First-principles data

yttrium nickel cobalt oxide YNiCoO$_4$ (#62) | r²SCAN+U | cell volume 294.6 Å³ | number of atoms in the cell 28
Na2AgP (Cmcm) | PET-OMAD-S (machine-learned potential) | cell volume 339.4 Å³ | number of formula units Z 4
La$_2$Zn$_2$Al$_4$SiGe (#38) | HISS | cell volume 392.3 Å³ | number of formula units Z 2 | volume per atom 19.62 Å³
Au3SnP7 (P21/m) | r²SCAN+rVV10 | cell volume 422.6 Å³ | number of atoms in the cell 22 | volume per atom 19.21 Å³